Computed values

[r2SCAN meta-GGA] Ca1 Ga2 Rh2 (space group Fddd): E_surf for the lowest-energy termination of the most easily formed face = 0.84 J m⁻², work function of the most stable termination of the lowest-energy surface = 2.32 eV, rhodium share of the lowest-energy facet viewed down the surface normal = 27 %